{"formula": "YRhZn3Cd", "sg": "R3m", "xc": "PET-OMat-S (machine-learned potential)", "unit cell volume (hexagonal axes, Z = 3) [Å³]": 311.9}
{"formula": "perovskite-type YRh₃B", "xc": "DFT-PBEsol", "unit cell volume [Å³]": 71.45, "number of atoms in the cell": 5}
{"formula": "orthorhombic Rb₂AuBr", "sg": "No. 63", "xc": "r2SCAN+rVV10", "unit cell volume (Z = 4) [Å³]": 603.0}
{"formula": "monoclinic ordered Hf₀.₅Zr₀.₅SSe", "sg": "No. 10", "xc": "rev-vdW-DF2", "unit cell volume (6 atoms) [Å³]": 141.7, "volume per atom [Å³]": 23.62}
{"formula": "cubic In₃Al₅O₁₂", "sg": "No. 230", "xc": "HSE06+D3", "unit cell volume [Å³]": 1616, "number of formula units Z": 8}
{"formula": "hexagonal ZrSiC₂", "sg": "No. 186", "xc": "PET-OMAD-S (machine-learned potential)", "unit cell volume [Å³]": 211.6, "number of formula units Z": 4}
{"formula": "Ga3BP3Sb", "sg": "Amm2", "xc": "DFT-PBEsol", "unit cell volume [Å³]": 312.4, "number of formula units Z": 2, "volume per atom [Å³]": 19.53}
{"formula": "Ruddlesden-Popper Ba₂ZrO₄", "sg": "No. 139", "xc": "rigid-ion Morse (force field)", "unit cell volume [Å³]": 238.5, "number of atoms in the cell": 14}